Compound  Symmetry  System  Theory  Remark  Result
C12H2F8N2  P21/c, #14  -  r2SCAN+rVV10  -  energy above hull 382 meV/atom; cohesive energy 5.29 eV/atom; density 2.08 g/cm³
MgGeTe2  R-3m, #166  vanadium substitutional on Mg, under the most favorable growth conditions for the defect  r2SCAN+rVV10 with HSE06 band edges  -  formation energy with Fermi level at valence band top (charge +3) 0.65 eV; formation energy with Fermi level at valence band top (charge +2) 0.37 eV; formation energy with Fermi level at valence band top (charge +1) 0.18 eV; formation energy with Fermi level at valence band top (charge 0) 0.37 eV
Cu5SrAs3  Cmcm, #63  -  r2SCAN  -  absorption of a small sphere in water (400 to 700 nm) 13 μm²/μm³; absorption of a small sphere in water (700 to 1350 nm) 10 μm²/μm³
Ba8P3NCl4  R-3m, #166  -  r2SCAN+rVV10 shifted to the HSE06 gap  -  refractive index at long wavelengths 2.28; electronic permittivity 5.22; refractive index at 589 nm 2.64; birefringence at long wavelengths 0.043; birefringence at 589 nm 0.099; onset of direct absorption at 1 per μm 1.78 eV
PuTh2Cs3Se6  C2/m, #12  -  r2SCAN+rVV10  -  plasma frequency 1.76 eV; rms Fermi velocity 3.33 ×10⁵ m/s; resistivity times mean free path 55.6 ×10⁻¹⁶ Ω m²; lowest plasma frequency 1.32 eV; highest plasma frequency 1.94 eV; resistivity times mean free path along best axis 46.0 ×10⁻¹⁶ Ω m²
Ta5B2P (101) surface  I4/mcm, #140  a half layer of Ta termination above P  r2SCAN  -  work function 3.86 eV
C2H8Cl2CoN4S2  Cc, #9  -  r2SCAN+rVV10  -  bulk over shear modulus 2.30; longitudinal sound speed 3.56 km/s; transverse sound speed 1.87 km/s; mean sound speed 2.09 km/s; Debye temperature 268 K; minimum lattice thermal conductivity 0.75 W/(m K)
Co4Mn3  I4/mmm, #139  -  MACE-MPA-0 (machine-learned potential)  without LO-TO splitting  top optical phonon 247 cm⁻¹
Pt6SrB2  P6/mmm, #191  -  r2SCAN  -  absorption of a small sphere in water (400 to 700 nm) 19 μm²/μm³; absorption of a small sphere in water (700 to 1350 nm) 6.2 μm²/μm³
PbCa2  Pnma, #62  -  r2SCAN  -  rms displacement at 298 K (Ca, a) 0.139 Å; rms displacement at 298 K (Ca, b) 0.129 Å; rms displacement at 298 K (Ca, c) 0.123 Å; rms displacement at 298 K (Pb, a) 0.134 Å; rms displacement at 298 K (Pb, b) 0.110 Å; rms displacement at 298 K (Pb, c) 0.111 Å
Y3CeK4Te8  R-3m, #166  -  HSE06  -  computed band gap 2.00 eV
EuAgIn  Imm2  -  r2SCAN  -  mean Bader basin volume (Eu) 22.3 Å³; mean Bader basin volume (Ag) 27.2 Å³; mean Bader basin volume (In) 28.9 Å³
Ca4Li4Sb3As  P-62m, #189  -  the study of doping limits (r2SCAN+rVV10, against HSE06's band edges)  -  n-type doping limit below the conduction-band bottom -0.36 eV; p-type doping limit above the valence-band top -0.55 eV
Sr6TeSe2S3  C2/m, #12  -  r2SCAN+rVV10  -  bulk modulus 48 GPa
Gd3CoAl3Ge2  P-62m  -  r2SCAN  -  field gradient Vzz (Gd) -3.45 ×10²¹ V/m²; field gradient's asymmetry (Gd) 0.52; quadrupole coupling size (Gd) 106 MHz; highest NQR line (Gd) 55.3 MHz; field gradient Vzz (Co) 4.44 ×10²¹ V/m²; field gradient's asymmetry (Co) 0.00
polar orthorhombic HfO2  Pca21, #29  complex formed by a Ti substitutional on Hf and an interstitial H atom  PBE0  -  transition level above valence band (+2/+1) 0.86 eV; transition level above valence band (+1/0) 3.77 eV; transition level above valence band (0/-2) 4.72 eV; transition level above valence band (-2/-3) 5.63 eV